Simulation summary

Calculations on SnNbZr (I4/mmm) with r2SCAN yield a convex hull distance ΔE_hull of 0.0 meV atom⁻¹, an atomisation energy per atom of 5.59 eV/atom, an electronic density of states at the Fermi level N(EF) of 0.50 per eV per atom, an unrenormalised electronic heat capacity coefficient of 3.54 mJ/(mol K²), a D_calc of 7.89 g/cc and an energy of formation including the spin-orbit interaction of -0.469 eV/atom.
Calculations on ZrAl8C7 (R-3m) with r2SCAN yield a V(300 K) of 11.79 Å^3/atom, a density at room temperature of 3.44 g/cc, a bulk modulus without zero-point or thermal effects of 179 GPa, a bulk modulus of elasticity at 0 K of 174 GPa, a bulk modulus of elasticity at room temperature of 173 GPa and a heat capacity at constant pressure (T = 300 K) of 274 J/(mol K).
With r2SCAN+rVV10, we obtain for LaAuBi2 (I4/mmm) a convex hull distance ΔE_hull of 66 meV atom⁻¹, an atomisation energy per atom of 4.01 eV/atom, an electronic density of states at the Fermi level N(EF) of 0.40 per eV per atom, an unrenormalised electronic heat capacity coefficient of 3.80 mJ/(mol K²), a D_calc of 11.31 g/cc and an energy of formation including the spin-orbit interaction of -0.713 eV/atom.
With r2SCAN, we obtain for Pd21Ca2Si6 (Fm-3m) a convex hull distance ΔE_hull of 0.0 meV atom⁻¹, an atomisation energy per atom of 4.75 eV/atom, an electronic density of states at the Fermi level N(EF) of 0.28 per eV per atom, an unrenormalised electronic heat capacity coefficient of 19.4 mJ/(mol K²) and a D_calc of 9.19 g/cc.
Calculations on Cu11Sb3 with 11/22 substitution of Cu atoms by Au with r2SCAN (remark: it fails the test of stability) yield a relative formation volume ΔVf/V_elements of -3.05 %, a formation enthalpy ΔHf of 0.0548 eV/atom and a ΔE vs. competing phases of 0.10 eV/atom.
With r2SCAN, we obtain for Sb2O9S2 (P41212) a Cv(50 K) of 60 J/(mol K), a Cv(100 K) of 114 J/(mol K), a Cv(200 K) of 177 J/(mol K), a Cv(298 K) of 218 J/(mol K), a Cv(600 K) of 282 J/(mol K) and a Cv(1000 K) of 307 J/(mol K).
With r2SCAN, we obtain for InPdRhLi (F-43m) a convex hull distance ΔE_hull of 0.0 meV atom⁻¹, an atomisation energy per atom of 3.90 eV/atom, an electronic density of states at the Fermi level N(EF) of 0.26 per eV per atom, an unrenormalised electronic heat capacity coefficient of 2.44 mJ/(mol K²) and a D_calc of 9.15 g/cc.
Calculations on IrPTe (P213) with PET-OMAD-S (machine-learned potential) yield a softest optical mode frequency at q = 0 (negative if unstable) of 101.3 cm^-1, an αV/3 (300 K) of 6.092 ppm/°C, a Grüneisen parameter at room temperature of 1.433, a constant-pressure heat capacity at room temperature of 67.95 J/(mol K) and an entropy at 298.15 K of 84.00 J/(mol K).
Calculations on Pt5PdCu6 (P2/m) with PBEsol+DMFT yield a Sommerfeld coefficient γ of 25.44 mJ/(mol K²).
With r2SCAN, we obtain for PdMnSi (P-62m) a convex hull distance ΔE_hull of 1 meV atom⁻¹, an atomisation energy per atom of 4.53 eV/atom, an electronic density of states at the Fermi level N(EF) of 0.22 per eV per atom, an unrenormalised electronic heat capacity coefficient of 1.56 mJ/(mol K²) and a D_calc of 7.34 g/cc.
Calculations on LaMg2Au2Ge2 (R-3m) with r2SCAN yield a convex hull distance ΔE_hull of 47 meV atom⁻¹, an atomisation energy per atom of 3.77 eV/atom, an electronic density of states at the Fermi level N(EF) of 0.22 per eV per atom, an unrenormalised electronic heat capacity coefficient of 3.64 mJ/(mol K²), a D_calc of 8.50 g/cc and an energy of formation including the spin-orbit interaction of -0.650 eV/atom.
With r2SCAN+U, harmonic, at constant volume, we obtain for scandium phosphate (ScPO4) (Pnma) a phonon heat capacity at 298 K in the harmonic approximation (r2SCAN+U) of 96.6 J/(mol K). Measurements on ScPO4 (I41/amd) find a heat capacity of 93.05 J/(mol K) (298 K).
With r2SCAN, we obtain for Rh2NiZr (P4/mmm) a convex hull distance ΔE_hull of 0.0 meV atom⁻¹, an atomisation energy per atom of 5.95 eV/atom, an electronic density of states at the Fermi level N(EF) of 0.69 per eV per atom, an unrenormalised electronic heat capacity coefficient of 6.52 mJ/(mol K²) and a D_calc of 10.17 g/cc.
Calculations on MgNiCuIn (F-43m) with r2SCAN yield a convex hull distance ΔE_hull of 44 meV atom⁻¹, an atomisation energy per atom of 3.30 eV/atom, an electronic density of states at the Fermi level N(EF) of 0.36 per eV per atom, an unrenormalised electronic heat capacity coefficient of 3.40 mJ/(mol K²) and a D_calc of 7.27 g/cc.
With r2SCAN, we obtain for Ir2TaSi (Cmcm) a convex hull distance ΔE_hull of 69 meV atom⁻¹, an atomisation energy per atom of 7.46 eV/atom, an electronic density of states at the Fermi level N(EF) of 0.35 per eV per atom, an unrenormalised electronic heat capacity coefficient of 3.28 mJ/(mol K²), a D_calc of 16.76 g/cc and an energy of formation including the spin-orbit interaction of -0.729 eV/atom.
With r2SCAN, harmonic, we obtain for quadruple perovskite Ru4Cu3SrO12 a ratio of the frequencies just above and just below the lowest phonon gap in r2SCAN (1 for a gapless spectrum) of 1.05, a zero-point energy (r2SCAN) of 65.5 meV atom⁻¹ and a vibrational contribution to the entropy at 298 K using the r²SCAN functional of 362 J/(mol K).